With r2SCAN meta-GGA, we obtain for NbVSnC (P-3m1) a distance to the convex hull of 34 meV atom⁻¹, a cohesion energy of 5.92 eV/atom, a total density of states (TDOS) at EF of 0.52 per eV per atom, a band-structure Sommerfeld coefficient γ_band of 4.92 mJ/(mol K²), a mass per unit volume of 7.73 g/cm³ and an energy of formation including the spin-orbit interaction of -0.424 eV/atom.
Calculations on Zr2RuAl3 (P6_3/mmc, #194) with r2SCAN meta-GGA yield a distance to the convex hull of 3 meV atom⁻¹, a cohesion energy of 5.43 eV/atom, a total density of states (TDOS) at EF of 0.58 per eV per atom, a band-structure Sommerfeld coefficient γ_band of 8.16 mJ/(mol K²) and a mass per unit volume of 5.90 g/cm³.
Calculations on TiAuAl (P6_3/mmc, #194) with r2SCAN meta-GGA yield a distance to the convex hull of 0.0 meV atom⁻¹, a cohesion energy of 4.46 eV/atom, a total density of states (TDOS) at EF of 0.57 per eV per atom, a band-structure Sommerfeld coefficient γ_band of 4.05 mJ/(mol K²), a mass per unit volume of 9.19 g/cm³ and an energy of formation including the spin-orbit interaction of -0.589 eV/atom.
Calculations on YB2C (P42/mbc) with r2SCAN meta-GGA yield a distance to the convex hull of 0.0 meV atom⁻¹, a cohesion energy of 6.64 eV/atom, a total density of states (TDOS) at EF of 0.12 per eV per atom, a band-structure Sommerfeld coefficient γ_band of 1.12 mJ/(mol K²) and a mass per unit volume of 4.72 g/cm³.
Calculations on Sc4RhPd5 (C2/m, #12) with r2SCAN meta-GGA yield a distance to the convex hull of 44 meV atom⁻¹, a cohesion energy of 5.11 eV/atom, a total density of states (TDOS) at EF of 0.44 per eV per atom, a band-structure Sommerfeld coefficient γ_band of 10.4 mJ/(mol K²) and a mass per unit volume of 8.10 g/cm³.
With r2SCAN meta-GGA, we obtain for Ba3Au3Zn2 (Cmcm, #63) a distance to the convex hull of 26 meV atom⁻¹, a cohesion energy of 3.03 eV/atom, a total density of states (TDOS) at EF of 0.67 per eV per atom, a band-structure Sommerfeld coefficient γ_band of 12.64 mJ/(mol K²), a mass per unit volume of 7.95 g/cm³ and an energy of formation including the spin-orbit interaction of -0.617 eV/atom.
With r2SCAN+rVV10, we obtain for CsBr2Cl4 (I-42d, #122) a distance to the convex hull of 58 meV atom⁻¹, a cohesion energy of 2.06 eV/atom, a total density of states (TDOS) at EF of 0.27 per eV per atom, a band-structure Sommerfeld coefficient γ_band of 4.48 mJ/(mol K²) and a mass per unit volume of 3.23 g/cm³.
With r2SCAN meta-GGA, we obtain for ScFeGe (I4/mmm, #139) a distance to the convex hull of 45 meV atom⁻¹, a cohesion energy of 4.74 eV/atom, a total density of states (TDOS) at EF of 0.72 per eV per atom, a band-structure Sommerfeld coefficient γ_band of 5.13 mJ/(mol K²) and a mass per unit volume of 5.81 g/cm³.
Calculations on Y5Al2Ge (I4/mcm, #140) with r2SCAN meta-GGA yield a distance to the convex hull of 48 meV atom⁻¹, a cohesion energy of 4.47 eV/atom, a total density of states (TDOS) at EF of 0.67 per eV per atom, a band-structure Sommerfeld coefficient γ_band of 12.72 mJ/(mol K²) and a mass per unit volume of 4.54 g/cm³.
With r2SCAN meta-GGA, we obtain for Ca3Cu3Ga8 (C2/m) a distance to the convex hull of 61 meV atom⁻¹, a cohesion energy of 3.28 eV/atom, a total density of states (TDOS) at EF of 0.28 per eV per atom, a band-structure Sommerfeld coefficient γ_band of 9.2 mJ/(mol K²) and a mass per unit volume of 5.76 g/cm³.
Calculations on Sc11Co4In9 (Cmmm, #65) with r2SCAN meta-GGA yield a distance to the convex hull of 0.0 meV atom⁻¹, a cohesion energy of 4.03 eV/atom, a total density of states (TDOS) at EF of 0.52 per eV per atom, a band-structure Sommerfeld coefficient γ_band of 29.3 mJ/(mol K²) and a mass per unit volume of 6.10 g/cm³.
Calculations on Sc4SnC2Bi (P-6m2) with r2SCAN meta-GGA yield a distance to the convex hull of 0.0 meV atom⁻¹, a cohesion energy of 5.39 eV/atom, a total density of states (TDOS) at EF of 0.44 per eV per atom, a band-structure Sommerfeld coefficient γ_band of 8.24 mJ/(mol K²), a mass per unit volume of 5.95 g/cm³ and an energy of formation including the spin-orbit interaction of -0.776 eV/atom.
Calculations on SrPdIn6 (P4/mmm, #123) with r2SCAN meta-GGA yield a distance to the convex hull of 5 meV atom⁻¹, a cohesion energy of 2.97 eV/atom, a total density of states (TDOS) at EF of 0.31 per eV per atom, a band-structure Sommerfeld coefficient γ_band of 5.92 mJ/(mol K²) and a mass per unit volume of 7.06 g/cm³.
Calculations on MnSnSb (Fmmm) with r2SCAN meta-GGA yield a distance to the convex hull of 175 meV atom⁻¹, a cohesion energy of 2.99 eV/atom, a total density of states (TDOS) at EF of 0.49 per eV per atom, a band-structure Sommerfeld coefficient γ_band of 3.48 mJ/(mol K²), a mass per unit volume of 7.56 g/cm³ and an energy of formation including the spin-orbit interaction of 0.021 eV/atom.
Calculations on BaCaNiGa (R3m) with r2SCAN+rVV10 yield a distance to the convex hull of 90 meV atom⁻¹, a cohesion energy of 3.35 eV/atom, a total density of states (TDOS) at EF of 0.93 per eV per atom, a band-structure Sommerfeld coefficient γ_band of 8.76 mJ/(mol K²) and a mass per unit volume of 4.12 g/cm³.
With r2SCAN meta-GGA, we obtain for RhIr3Ga4 (P4/mmm, #123) a distance to the convex hull of 5 meV atom⁻¹, a cohesion energy of 5.28 eV/atom, a total density of states (TDOS) at EF of 0.34 per eV per atom, a band-structure Sommerfeld coefficient γ_band of 6.40 mJ/(mol K²), a mass per unit volume of 14.44 g/cm³ and an energy of formation including the spin-orbit interaction of -0.488 eV/atom.
With r2SCAN meta-GGA, we obtain for LiTa2H6 (C2/m) a distance to the convex hull of 0.0 meV atom⁻¹, a cohesion energy of 3.74 eV/atom, a total density of states (TDOS) at EF of 0.27 per eV per atom, a band-structure Sommerfeld coefficient γ_band of 5.67 mJ/(mol K²), a mass per unit volume of 9.06 g/cm³ and an energy of formation including the spin-orbit interaction of -0.240 eV/atom.
With r2SCAN meta-GGA, we obtain for Rh2Cu3Zn3 (Pmmm, #47) a distance to the convex hull of 9 meV atom⁻¹, a cohesion energy of 3.66 eV/atom, a total density of states (TDOS) at EF of 0.26 per eV per atom, a band-structure Sommerfeld coefficient γ_band of 4.96 mJ/(mol K²) and a mass per unit volume of 9.69 g/cm³.
Calculations on Zr4C2BiP (P-6m2) with r2SCAN meta-GGA yield a distance to the convex hull of 58 meV atom⁻¹, a cohesion energy of 6.46 eV/atom, a total density of states (TDOS) at EF of 0.46 per eV per atom, a band-structure Sommerfeld coefficient γ_band of 8.72 mJ/(mol K²), a mass per unit volume of 7.54 g/cm³ and an energy of formation including the spin-orbit interaction of -0.996 eV/atom.
With r2SCAN meta-GGA, we obtain for TaW7 (Im-3m, #229) a distance to the convex hull of 2 meV atom⁻¹, a cohesion energy of 8.02 eV/atom, a total density of states (TDOS) at EF of 0.36 per eV per atom, a band-structure Sommerfeld coefficient γ_band of 6.80 mJ/(mol K²), a mass per unit volume of 18.94 g/cm³ and an energy of formation including the spin-orbit interaction of -0.057 eV/atom.
Calculations on RuIr2 (P-3m1, #164) with r2SCAN meta-GGA yield a distance to the convex hull of 23 meV atom⁻¹, a cohesion energy of 6.87 eV/atom, a total density of states (TDOS) at EF of 0.89 per eV per atom, a band-structure Sommerfeld coefficient γ_band of 6.33 mJ/(mol K²), a mass per unit volume of 19.23 g/cm³ and an energy of formation including the spin-orbit interaction of -0.028 eV/atom.
With r2SCAN meta-GGA, we obtain for Nb3Mn4B7 (Cmcm) a distance to the convex hull of 72 meV atom⁻¹, a cohesion energy of 5.96 eV/atom, a total density of states (TDOS) at EF of 0.37 per eV per atom, a band-structure Sommerfeld coefficient γ_band of 12.3 mJ/(mol K²) and a mass per unit volume of 7.08 g/cm³.
Calculations on NaCuPuTeSe2 (P2_1/m, #11) with r2SCAN+rVV10 yield a distance to the convex hull of 50 meV atom⁻¹, a cohesion energy of 3.96 eV/atom, a total density of states (TDOS) at EF of 0.44 per eV per atom, a band-structure Sommerfeld coefficient γ_band of 6.30 mJ/(mol K²), a mass per unit volume of 6.62 g/cm³ and an energy of formation including the spin-orbit interaction of -1.154 eV/atom.
Calculations on Sr2Ni5Sn4 (C2/m, #12) with r2SCAN meta-GGA yield a distance to the convex hull of 48 meV atom⁻¹, a cohesion energy of 3.97 eV/atom, a total density of states (TDOS) at EF of 0.46 per eV per atom, a band-structure Sommerfeld coefficient γ_band of 12.0 mJ/(mol K²), a mass per unit volume of 6.88 g/cm³ and an energy of formation including the spin-orbit interaction of -0.339 eV/atom.